formula; symmetry; case; method; remark; result
3R-WS2; R3m; Re on W's site; r2SCAN+rVV10 with HSE06 band edges; -; "unpaired electrons (charge +1) 0.00; unpaired electrons (charge 0) 1; unpaired electrons (charge -1) 0.00"
MgSc2ZrO6; R3; -; GGA-PBEsol; -; static permittivity 18.3
nickel iridium germanide (NiIrGe₂); P2₁/m, No. 11; -; r2SCAN+rVV10; -; net moment 0.00 μB/atom
lithium lead oxide (Li₄PbO₄); Cmcm, No. 63; -; r²SCAN; -; "electron density of states mass 0.52 m_e; effective density of conduction states at 300 K 9.4e+18 per cm³; distance to the next conduction band 1.12 eV; hole mass 4.2 m_e; hole density of states mass 5.2 m_e; effective density of valence states at 300 K 3e+20 per cm³"
Sr2AuSi; Amm2; -; r²SCAN; -; "states at the Fermi level per eV per atom of its element (Sr 4d) 0.56; states at the Fermi level per eV per atom of its element (Au 5d) 0.054; states at the Fermi level per eV per atom of its element (Si 3p) 0.36"
Zn2SiO4-III; Pnma; -; r²SCAN; -; "elastic constant (C44) 42.5 GPa; elastic constant (C55) 28.3 GPa; elastic constant (C66) 43.5 GPa"
V₇Ir intermetallic; I4/mmm, No. 139; -; r²SCAN; -; mean energy of a set of vacancies 2.33 eV
K3 S1 Te2; P-62m, No. 189; -; r2SCAN+rVV10; -; energy of formation -1.02 eV/atom
indium aluminum phosphide (InAl₂P₃); I-4m2, No. 119; uniaxial strain ∥ [001]: +3%, transverse dimensions constant; r²SCAN; -; "mean distance to the nearest neighbour 2.428 Å; shortest distance from P to its first shell of neighbours 2.400 Å; longest distance from P to its first shell of neighbours 2.554 Å"
wurtzite AlN; -; Kᵢ migration, q = +1; CCSD(T) embedded in RPA+; "r2SCAN's barrier changed by +0.34 eV from the smaller supercell to the larger, so it may not be converged in the cell's size; r2SCAN's value in the smaller cell, where this and the later corrections are taken, differs from the larger cell's by 0.35 eV; this method missed its lab check"; migration barrier (within the (0 0 1) plane) 1.01 eV
F-43m ZnTe(110) on Pna21 BiInO3(010); -; -; r2SCAN+rVV10; -; "work of separation 1.02 J/m²; shortest distance across 1.94 Å; interface dipole 0.32 eV"
cubic double perovskite Sr2MgTeO6; Fm-3m; -; r²SCAN; -; "electron density of states mass 0.40 m_e; effective density of conduction states at 300 K 6.4e+18 per cm³; distance to the next conduction band 2.60 eV; hole mass 1.9 m_e; hole density of states mass 5.5 m_e; effective density of valence states at 300 K 3.2e+20 per cm³"